Computed values

## Cd2O7Ta2 [Fd-3m]
DFT (r2SCAN) results
high-frequency dielectric constant ε∞: 5.15
wavenumber of the lowest optical phonon at the Γ point: 42 cm-1
highest phonon frequency at Γ with the non-analytical term correction: 921 cm-1

## InTe (100)/monoclinic Al2O3 (100)
r²SCAN+rVV10 results
remark: this method failed a lab check: work of separation
W_sep: 0.318 J m⁻²

## C24H22Na2O12P4 [P-1], (110) surface, ending in H (out of H3C2PO) over 2 O, HO, half a plane of H, half a plane of H, HC, P, H2C2PO (out of H3C2PO) and C, from the bulk band edges
hybrid DFT (HSE06) results
valence band maximum below the vacuum level: 7.42 eV

## Cu2HgS2SnTe2 [Fmm2]
r²SCAN+rVV10 results
orbital-resolved DOS at EF for Cu 3d (eV⁻¹ per Cu atom): 0.041
orbital-resolved DOS at EF for Hg 5d (eV⁻¹ per Hg atom): 0.003
orbital-resolved DOS at EF for Sn 5s (eV⁻¹ per Sn atom): 0.008
orbital-resolved DOS at EF for Sn 5p (eV⁻¹ per Sn atom): 0.005
orbital-resolved DOS at EF for Te 5s (eV⁻¹ per Te atom): 0.00
orbital-resolved DOS at EF for Te 5p (eV⁻¹ per Te atom): 0.067

## BaIn4Ru [Pmma]
DFT (r2SCAN) results
maximum ρλ over the transport axes: 31.9 ×10⁻¹⁶ Ω m²

## CaMg2Si2 [I4/mmm]
DFT (r2SCAN) results
magnitude of the Mg quadrupole coupling constant: 1.90 MHz
highest Mg NQR frequency: 0.571 MHz
zz component of the Si electric-field-gradient tensor in its principal axis system: 2.31 ×10²¹ V/m²
(Vxx − Vyy)/Vzz at the Si site: 0.00

## KMnF2Cl2 [P4/mmm]
DFT (r2SCAN) results
remark: without LO-TO splitting
top zone-centre optical mode: 488 cm-1

## CeNiO6Pu [P-31c]
r²SCAN+U results
conduction-band density-of-states effective mass: 12 m0
effective DOS Nc (T = 300 K): 1e+21 per cm³
E(next same-spin CB) − E(lowest CB): 0.00 eV
separation between the spin-up and spin-down conduction band minima: 0.37 eV
hole effective mass: 20 m0
hole DOS effective mass: 15 m0

## RbCmSiS4 [Pnma]
r²SCAN+rVV10 results
formation energy per atom: -1.61 eV/atom

## HgBeS2 [Pna21], interstitial S
r²SCAN with HSE06 band edges results
number of singly occupied orbitals in the +2 charge state: 0.00
number of singly occupied orbitals in the +1 charge state: 1
number of singly occupied orbitals in the 0 charge state: 0.00

## CdO (100) deposited on ZnSe (110)
r²SCAN+rVV10 with HSE06 band edges results
valence band offset of CdO with respect to ZnSe: -1.16 eV
conduction band offset of CdO with respect to ZnSe: -2.62 eV

## (10-10)-oriented wurtzite MgTe surface [P63mc]
r²SCAN+rVV10 results
specific surface energy: 0.43 J m⁻²

## S2SeTa2 [P21/m]
DFT (r2SCAN) results
N(EF) with SOC: 0.39 per eV per atom

## As7B2Ga2In3 [R3m], in the unit cell of In3Ga2B2P7
DFT (r2SCAN) results
wavenumber of the lowest-lying optical phonon at the Brillouin zone centre (negative if imaginary): 23.73 cm-1

## Rb2KScBr6 [C2/m]
r²SCAN+rVV10 results
electron mass parallel to the b-axis: 4.4 m0
electron effective mass at 8° from the c axis: 7.8 m0
conduction-band effective mass 8° off the bc-plane normal: 11 m0

## Br5Cs2GeLi [Cmc21]
r²SCAN+rVV10 shifted to the HSE06 gap results
threshold energy for direct absorption of 1 per micrometer: 3.65 eV
computed onset energy in excess of the band gap Eg: 0.33 eV
threshold energy for direct absorption of 10 per micrometer: 4.45 eV
α_dir(589 nm): 0.00 per μm
ideal solar cell efficiency for a 0.5 μm thick absorber with direct absorption only: 0.6 %

## AgLiTe2Zn [P3m1]
SevenNet-l3i5 (machine-learned potential) results
wavenumber of the lowest-lying optical phonon at the Brillouin zone centre (negative if imaginary): 32.33 cm-1

## Cu2Si2Sr [I4/mmm]
DFT (r2SCAN) results
plasma frequency: 5.8 eV
vF,rms: 0.85 ×10⁶ m/s
sum of the spin-up and spin-down DOS at the Fermi energy: 0.31 per eV per atom
electron-phonon coupling strength: 0.30
transport electron-phonon coupling constant: 0.31
phonon energy ħω where cumulative λtr(ω) reaches λtr/2: 18 meV

## In2S2Te [I41md]
r²SCAN+rVV10 results
linear strain along a (%) per 1% increase in volume: 0.33
% change in c per 1% change in cell volume: 0.35

## Se7TeZn8 [F-43m], selenium vacancy defect, 24g site at (0.5, 0.25, 0.25)
hybrid DFT (HSE06) results
remark: further charges may be stable
transition level ε(0/2+) measured from the VBM: 1.15 eV
transition level ε(0/2+) measured down from the CBM: 0.92 eV

## C9H24Cl2N2O [P-1]
r²SCAN+rVV10 shifted to the HSE06 gap results
refractive index at 589 nm in a direction 32° from the a axis: 1.58
n at 589 nm along the indicatrix axis 42° from the crystallographic c axis: 1.58
index of refraction at 589 nm along a principal axis tilted 23° from b: 1.59

## GaPd3Si4Sr2 [P-4m2]
DFT (r2SCAN) results
interband part of Im ε(ω) at a photon energy of 0.5 eV: 71
interband part of Im ε(ω) at a photon energy of 0.75 eV: 41
interband part of Im ε(ω) at a photon energy of 1 eV: 26
interband part of Im ε(ω) at a photon energy of 1.25 eV: 25
interband part of Im ε(ω) at a photon energy of 1.5 eV: 19
interband part of Im ε(ω) at a photon energy of 2 eV: 12

## Ag2AuLa3 [Cmmm]
DFT (r2SCAN) results
remark: metallic, and in good metals electrons carry most of the heat
ratio of bulk to shear moduli (K/G): 3.51
longitudinal speed of sound: 3.16 km/s
transverse sound velocity: 1.44 km/s
average sound velocity: 1.62 km/s
Debye temperature: 160 K
minimum lattice thermal conductivity κ_min: 0.37 W/m·K

## Mo3Nb2W3 [Immm]
DFT (r2SCAN) results
width of the hyperbolic region: 0.00 eV
average interband contribution to Im(ε) in the 800–2500 nm range: 28

## largely disordered CaTi/a-Al2O3, with 2 interfacial O atoms per nm²
r²SCAN with HSE06 band edges results
remark: a learned potential made the glass; doubtful
Schottky barrier Φp: 4.958 eV

## amorphous AlN, holes trapped by the film itself, mean over sites
hybrid DFT (HSE06) results
remark: this method missed its lab check in oxides; a learned potential made the glass
vertical trap level above the valence band edge for q = +1 → 0: 1.66 eV
energy separation from the vertical +1 → 0 level up to the conduction band edge: 1.86 eV

## rock-salt CTa
optB88-vdW results
computed bandgap: 0.00 eV

## Pd4Au3Ga2 [C2/m]
DFT (r2SCAN) results
electronic DOS at the Fermi energy: 0.28 per eV per atom

## In3Mg8Sn2 [Cmmm]
DFT (r2SCAN) results
interband part of Im ε(ω) at a photon energy of 3 eV: 17
interband part of Im ε(ω) at a photon energy of 5 eV: 2.4

## AsB, migration of the hafnium interstitial, zinc-blende, 2+ charge state
RPA+ on HSE06's orbitals results
remark: r2SCAN's value in the smaller cell, where this and the later corrections are taken, differs from the larger cell's by 0.24 eV; this method missed its lab check
three-dimensional diffusion barrier: 2.45 eV

## Ga2Hf6Ni [P-62m]
AM05 results
DOS near EF (about ±0.2 eV): 1.023 states/eV per atom

## Zr2ON2 [P1], electrons
HSE06 + SOC results
maximum PF/τ at 300 K: 3.3 ×10¹⁰ W/(m K² s)
maximum PF/τ at 600 K: 9.1 ×10¹⁰ W/(m K² s)
maximum PF/τ at 900 K: 16 ×10¹⁰ W/(m K² s)